Calculated properties

Cl2F4LiRu in P-421m
functional: r2SCAN+rVV10
V/N: 14.8 Å3/atom

Ga2Te5 in I4/m
functional: LDA
V/N: 29.0 Å3/atom

H-phase AlCTi2
functional: r2SCAN+SOC
V/N: 13.9 Å3/atom

O8SnTi3 in P-43m
functional: revTPSS
V/N: 9.9 Å3/atom